Calculated properties

Q: What does r2SCAN+DMFT at 600 K with a fixed double counting, paramagnetic, with an assumed rate for phonons give for Sn6Mn6Ho in P6/mmm?
A: The DMFT resistivity at 600 K is 227 μΩ·cm and the thermopower at 600 K from DMFT is -3.2 uV/K.